Compound & Space group & experiment & Functional & Linear thermal expansion coefficient αa at room temperature [×10⁻⁶ K⁻¹] & Thermal expansion coefficient along the b axis at room temperature [×10⁻⁶ K⁻¹] & c-axis CTE at room temperature [×10⁻⁶ K⁻¹] \\
\hline
Ba2ZnO3 & C2/c & - & r2SCAN & 14.7 & 9.2 & 14.6 \\
In3GaN4 & Cm, No. 8 & - & r2SCAN & 3.9 & 4.8 & 4.3 \\
AgScP2S6 & P-31c, No. 163 & - & r2SCAN+rVV10 & 13.3 & 13.3 & 23.0 \\
Ba5Bi3 & P63/mcm, No. 193 & - & r2SCAN+rVV10 & 9.9 & 9.9 & 36.0 \\
rhombohedral BiFeO3 & R3c, No. 161 & BiFeO3 (R3c): linear thermal expansion coefficient 19 10⁻⁶/K (out-of-plane, polycrystalline film on Pt/Si substrate, under in-plane compressive stress, XRD), linear thermal expansion coefficient 19 10⁻⁶/K (out-of-plane, polycrystalline film under in-plane compressive stress from Si substrate, XRD lattice spacing) & r2SCAN+U & 7.1 & 7.1 & 12.9 \\